Calculated properties

compound, symmetry, system, functional, remark, result
InMgS₄Y, Imma, holes in the valence band, HSE06 + SOC, -, Seebeck coefficient S at T = 300 K and doping concentration 1e+18 cm⁻³ 571 μV K⁻¹; Seebeck coefficient S at T = 300 K and doping concentration 1e+19 cm⁻³ 376 μV K⁻¹; Seebeck coefficient S at T = 300 K and doping concentration 1e+20 cm⁻³ 198 μV K⁻¹; Seebeck coefficient S at T = 300 K and doping concentration 1e+21 cm⁻³ 77 μV K⁻¹
amorphous Zn64Ge30In6 oxide, -, -, r2SCAN+rVV10, a learned potential made the glass, average Ge Born effective charge Z* 3.43 e; average In Born effective charge Z* 3.23 e; average O Born effective charge Z* -1.95 e; average Zn Born effective charge Z* 2.16 e